First-principles data

monoclinic BaMg$_{11}$Al [C2/m, no. 12] by r2SCAN -> unscreened Drude ħω_p 4.07 eV, lowest unscreened intraband plasma energy over electric-field directions 3.42 eV, lowest volume plasmon energy E$_p$ 10.49 eV, plasmonic quality factor −ε$_1$/ε$_2$ at 633 nm 1.4, fraction of incident sunlight absorbed by an opaque specimen 20 %, visible transmittance T$_{vis}$ at a film thickness of 10 nm 21 %
cubic ZnFe$_3$N$_4$ [P$\bar{4}$3m, no. 215], double counting: following, bands: pbesol, kelvin: 600 by PBEsol+DMFT at 600 K -> magnetic-ion PDOS normalized to the total DOS at the poorer DMFT gap edge (0 when the gap is absent or determined by a wide band) 0.00 %